compound & symmetry & functional & result \\
\hline
Ca₃Pt₅Zn₆ & Pmmn, orthorhombic & DFT (r2SCAN) & cell volume (Z = 2) 501.8 Å³ \\
Os4AlSi3 & R3 & DFT (r2SCAN) & cell volume (hexagonal axes, Z = 3) 322.8 Å³ \\
Al3Ga2NPAs3 & Cm & DFT (PBEsol) & unit cell volume (Z = 2) 388.9 Å³ \\
ZrMoN2 & P-6m2 & RPBE & unit-cell volume (4 atoms) 44.80 Å³ \\
In3Al2NSb4 & R3m & hybrid DFT (HSE06) & cell volume V (hexagonal axes, 30 atoms) 853.7 Å³; volume per atom 28.46 Å³ \\
Ge3Si5 & P3m1 & DFT (PBE) & unit cell volume (8 atoms) 172.2 Å³ \\
Mo₃Cr₃Ge₂ & R32, rhombohedral & PET-OMat-S (machine-learned potential) & cell volume (hexagonal axes, Z = 3) 328.1 Å³ \\
lead monoxide & Pnma, orthorhombic & r²SCAN+rVV10 & volume of the unit cell 150.2 Å³; number of formula units Z 4 \\
Li₂Ni₃CoO₈ & P-1, triclinic & r²SCAN+U & unit cell volume (Z = 1) 132.6 Å³; volume per atom 9.470 Å³ \\
CoI2 & R-3m & r²SCAN+rVV10 & unit cell volume (hexagonal axes, 9 atoms) 275.7 Å³ \\
silver thiogallate & R3m, rhombohedral & DFT (LDA) & unit-cell volume (hexagonal axes, Z = 3) 216.2 Å³ \\
SrCoGe & Pnma, orthorhombic & DFT (r2SCAN) & volume of the conventional unit cell (Z = 4) 289.3 Å³ \\
Sc₅Al₂Bi & I4/mcm, tetragonal & DFT (r2SCAN) & volume of the conventional unit cell 716.5 Å³; number of formula units Z 4; volume per atom 22.39 Å³ \\
Ti₂Ge & P4/nmm, tetragonal & PET-MAD-S 1.6 (machine-learned potential) & cell volume (6 atoms) 98.15 Å³; volume per atom 16.36 Å³ \\
PbSi₄C₅ & R3m, rhombohedral & GFN1-xTB (tight binding) & unit cell volume (hexagonal axes, Z = 3) 370.0 Å³; volume per atom 12.33 Å³ \\
Pd2InSn & P4/mmm & DFT (PBEsol) & unit cell volume (Z = 2) 146.0 Å³; volume per atom 18.25 Å³ \\
Zr₂WNb₂C₅ & R-3m, rhombohedral & DFT (r2SCAN) & unit-cell volume (hexagonal axes) 701.4 Å³; number of formula units Z 6 \\
MgY₂O₄ & I4/mmm, tetragonal & DFT (r2SCAN) & volume of the conventional unit cell 166.6 Å³; number of atoms in the cell 14 \\
Ti₃MoN₂ & Imm2, orthorhombic & PET-OMat-S (machine-learned potential) & conventional cell volume 150.1 Å³; number of atoms in the cell 12 \\
molybdenum monocarbide & P6₃/mmc, hexagonal & hybrid DFT (HSE06) & cell volume V (4 atoms) 46.88 Å³ \\
In₂AlNSb₂ & Imm2, orthorhombic & PET-OMAD-S (machine-learned potential) & volume of the unit cell 295.8 Å³; number of formula units Z 2; volume per atom 24.65 Å³ \\
KLiO₂ & P6₃/mmc, hexagonal & DFT (PBEsol) & unit cell volume 101.5 Å³; number of formula units Z 2 \\
Rb2MoBr6 & I4/mmm & DFT (r2SCAN) & conventional cell volume (Z = 2) 597.4 Å³ \\
lithium rhodate(IV) & Immm, orthorhombic & DFT (PBEsol) & unit cell volume 103.8 Å³; number of formula units Z 2 \\